zirconium titanate (ZrTiO4) [P2/c, no. 13]
functional: r²SCAN
unit cell volume: 127.3 Å³
number of atoms in the cell: 12
volume per atom: 10.61 Å³

Mn13Ge2 [P-1, no. 2]
functional: r²SCAN+rVV10
conventional cell volume (Z = 1): 215.1 Å³
volume per atom: 14.34 Å³

Nb2CaBaO6 [P4/mmm, no. 123]
functional: GGA-PBEsol
unit cell volume (10 atoms): 130.5 Å³
volume per atom: 13.05 Å³

tetragonal BaTiO3 [P4mm]
functional: r²SCAN+rVV10
cell volume V: 64.00 Å³
number of atoms in the cell: 5

Ga3BN2P2 [P-4m2, no. 115]
functional: DFT-LDA
unit-cell volume (8 atoms): 104.2 Å³

BiMg2AlMo6O24 [Pc]
functional: r²SCAN
unit cell volume: 1108 Å³
number of formula units Z: 2
volume per atom: 16.29 Å³

CaSiBr [P-6m2, no. 187]
functional: r²SCAN+rVV10
volume of the unit cell: 164.7 Å³
number of formula units Z: 2
volume per atom: 27.45 Å³

Ca2SiTe4 [I-42m]
functional: r²SCAN
conventional cell volume: 590.2 Å³
number of formula units Z: 2
volume per atom: 42.16 Å³

Ca2BiI [R-3m]
functional: PET-OMAD-S (machine-learned potential)
unit cell volume (hexagonal axes): 411.3 Å³
number of atoms in the cell: 12

GaLa2Ge2 [C2/m, no. 12]
functional: r²SCAN+rVV10
cell volume V: 499.2 Å³
number of formula units Z: 4

W2Ta3C5 [C2/m, no. 12]
functional: GGA-PBEsol
cell volume V: 213.3 Å³
number of atoms in the cell: 20

In2PAs [P3m1, no. 156]
functional: GGA-PBE
cell volume V (8 atoms): 224.3 Å³

ScInPbCl6 [P312]
functional: PET-OMat-S (machine-learned potential)
cell volume V: 299.5 Å³
number of formula units Z: 1

Sr3AsSb [Pmmn, no. 59]
functional: rev-vdW-DF2
unit cell volume: 358.6 Å³
number of formula units Z: 2
volume per atom: 35.86 Å³

IrCs3F7 [P4/mbm, no. 127]
functional: r²SCAN
conventional cell volume: 451.9 Å³
number of atoms in the cell: 22
volume per atom: 20.54 Å³

Ba5V5O14 [P-3m1]
functional: GGA-PBEsol
remark: doubtful
conventional cell volume (24 atoms): 335.2 Å³
volume per atom: 13.96 Å³